At the r²SCAN level, monoclinic LaZrTaN$_{3}$ (P2$_{1}$/m) shows a R(450 nm) of 35 %, a R(550 nm) of 34 %, a R(633 nm) of 34 % and a R(650 nm) of 34 %.